| Compound | Space group | Method | Result |
|---|---|---|---|
| CuAgK2F6 | Fm-3m, no. 225 | r2SCAN+U | energy above hull (E_hull) 19 meV/atom; ρ 4.13 g/cc |
| PON3H6 | P2_1/c, no. 14 | r2SCAN+rVV10 | energy above hull (E_hull) 3 meV/atom; cohesive energy per atom 3.85 eV atom⁻¹; ρ 1.69 g/cc |